compound & symmetry & method & result \\
\hline
Ag$_4$Cu$_5$ & P3m1, no. 156 & SevenNet-l3i5 (machine-learned potential) & elastic constant C44 26.12 GPa; Poisson's ratio (Hill average) 0.377 \\
Al$_8$Cr$_4$Tb & I4/mmm, no. 139 & r2SCAN meta-GGA & resistivity times mean free path along worst axis 60.2 ×10⁻¹⁶ Ω m² \\
lanthanum dititanate & Cmc2$_1$, no. 36 & r2SCAN meta-GGA & highest vibration at Γ, without the longitudinal shift 815 cm⁻¹; strongest Raman line between 120 and 400 cm⁻¹ 225 cm⁻¹; scattering efficiency of the strongest Raman line between 120 and 400 cm⁻¹ 364.7 10⁻⁹ per cm and steradian; share of the strongest Raman line between 120 and 400 cm⁻¹ in the spectrum's area 11 %; scattering efficiency of all the Raman lines between 120 and 400 cm⁻¹, longitudinal ones aside 1779.2 10⁻⁹ per cm and steradian \\
SiSeS & Cmmm & r2SCAN+rVV10 and r2SCAN & electron Frohlich coupling 0.332; electron polaron binding 19 meV; electron polaron mass 0.33 m_e; hole Frohlich coupling 0.716; hole polaron binding 42 meV; mean longitudinal polar phonon 55 meV \\